[r²SCAN+U] K₂LiTi₅O₁₂ [P1] (remark: the magnetic order is undecided): net moment = 1.0 μB per formula unit
[DFT (PBEsol)] RuNiCoGa [F-43m] (remark: another spin order may be lower): net moment = 2.05 μB per formula unit
[r2SCAN meta-GGA] NaAlSe₂ [I4/mcm]: net moment = 0.00 μB per formula unit
[r2SCAN meta-GGA] Li₄Au₂InSn [I-42d]: net moment = 0.00 μB per formula unit
[r²SCAN+U] Cs2CaCoO4 [I-4] (remark: the magnetic order is undecided): net moment = 0.00 μB per formula unit
[r2SCAN meta-GGA] MgTiZn2 [P4/mmm]: net moment = 1.0 μB per formula unit
[HSE06 hybrid DFT] Na₂Cu₈Se₅ [I4/mmm]: net moment = 0.00 μB per formula unit
[AM05] vacancy-ordered double perovskite cesium hexachloromolybdate(IV): net moment = 2.00 μB per formula unit
[r2SCAN meta-GGA] KTaCl6 [P312]: net moment = 0.00 μB per formula unit
[r²SCAN+U] NaCrVF₆ [P-31c]: net moment = 6.00 μB per formula unit
[HSEsol] InAsNi₂O₆ [R3]: net moment = 0.00 μB per formula unit
[r2SCAN meta-GGA] ScZrBe₂C₂ [P-6m2]: net moment = 0.00 μB per formula unit